First-principles data

SCAN gives GeSeSiTeZr2 (Pmm2) (remark: doubtful: it includes the strain energy of another functional's geometry) an energy of mixing from Zr2Si2TeSe and Zr2Ge2TeSe in the P4mm structure of 7.276 meV/atom.